Simulation summary

Within BEEF-vdW, tetragonal CaNiAsN in #129 is found to have a conventional cell volume of 123.6 Å³ and a number of atoms in the cell of 8.
Within HSEsol, rutile manganous fluoride is found to have a unit cell volume (6 atoms) of 76.80 Å³.
tetragonal HgInGaSnP4 in #82 was studied in HSEsol, where its conventional cell volume equals 374.7 Å³ and its number of formula units Z equals 2.
Within r2SCAN+rVV10, triclinic HfMoZrSnSe8 in #2 is found to have a unit-cell volume of 296.9 Å³, a number of formula units Z of 1 and a volume per atom of 24.74 Å³.